Calculated properties

tetragonal B1 Li1 Mg1 N2 (space group I-4m2, No. 119) / HSE06 hybrid DFT / unit cell volume (Z = 2) 125.9 Å³ / volume per atom 12.59 Å³
SiGe5P8 (space group Pm) / GGA-PBEsol / unit cell volume (14 atoms) 311.2 Å³
hexagonal Cu1 In1 O4 Sc2 (space group P-6m2, No. 187) / GGA-PBEsol / unit cell volume 107.5 Å³ / number of formula units Z 1
trigonal Nb1 S3 Se1 W1 (space group P3m1, No. 156) / PBE+D3(BJ) / unit cell volume (Z = 1) 111.9 Å³ / volume per atom 18.64 Å³
ZrTaSiGe (space group Pmmm) / MACE-MPA-0 (machine-learned potential) / unit cell volume 70.05 Å³ / number of atoms in the cell 4
hexagonal As1 Rh1 Sc1 (space group P-62m, No. 189) / MACE-MPA-0 (machine-learned potential) / unit cell volume (9 atoms) 149.6 Å³ / volume per atom 16.62 Å³
rhombohedral Mo2 Ti3 (space group R-3m, No. 166) / EAM (force field) / unit cell volume (hexagonal axes) 252.1 Å³ / number of formula units Z 3
tetragonal Hf1 N2 Nb1 (space group P4/mmm, No. 123) / RPBE / unit cell volume 46.11 Å³ / number of atoms in the cell 4
Si2CGe (space group P63mc) / LAK / unit cell volume (Z = 2) 126.1 Å³
cubic Ba3 In1 O1 (space group Pm-3m, No. 221) / r2SCAN meta-GGA / unit cell volume (5 atoms) 166.4 Å³
monoclinic Ba1 N2 S2 Sr4 (space group C2/m, No. 12) / r²SCAN+SOC / unit cell volume (Z = 2) 470.6 Å³
monoclinic Nb1 O7 Si2 Zr1 (space group C2, No. 5) / CHGNet 0.3.0 (machine-learned potential) / unit cell volume 271.6 Å³ / number of atoms in the cell 22
AgCuBr6 (space group R-3) / HSE06 hybrid DFT / unit cell volume (hexagonal axes, 24 atoms) 669.9 Å³
Y2Ga3N5 (space group R-3m) / MACE-MPA-0 (machine-learned potential) / unit cell volume (hexagonal axes) 350.7 Å³ / number of formula units Z 3
cubic Si1 Tc2 Ti1 (space group Fm-3m, No. 225) / r2SCAN meta-GGA / unit cell volume 219.5 Å³ / number of atoms in the cell 16
Mg4ZnO5 (space group Immm) / GGA-PBEsol / unit cell volume 188.3 Å³ / number of atoms in the cell 20
CsInSiS4 (space group I222) / r²SCAN+rVV10 / unit cell volume 434.0 Å³ / number of formula units Z 2
hexagonal As1 K1 Zn1 (space group P6_3/mmc, No. 194) / PET-OMAD-S (machine-learned potential) / unit cell volume 154.9 Å³ / number of atoms in the cell 6
monoclinic Ba1 O3 Pt1 Sr1 (space group C2/m, No. 12) / r2SCAN meta-GGA / unit cell volume 394.7 Å³ / number of formula units Z 4 / volume per atom 16.45 Å³
trigonal Al2 Cr1 Ge2 Nb3 (space group P3m1, No. 156) / r2SCAN meta-GGA (remark: not the ground state; doubtful) / unit cell volume 134.4 Å³ / number of formula units Z 1
orthorhombic Cd1 Hg2 Se3 (space group Imm2, No. 44) / r²SCAN+rVV10 / unit cell volume (Z = 2) 345.6 Å³ / volume per atom 28.80 Å³
C49 ZrSi2 / r2SCAN meta-GGA / unit cell volume (12 atoms) 201.0 Å³ / volume per atom 16.75 Å³
K2PtI6 (space group Fm-3m) / r²SCAN+rVV10 / unit cell volume (36 atoms) 1368 Å³ / volume per atom 37.99 Å³
cubic Si (space group Ia-3, No. 206) / PET-OMat-S (machine-learned potential) / unit cell volume 294.7 Å³ / number of atoms in the cell 16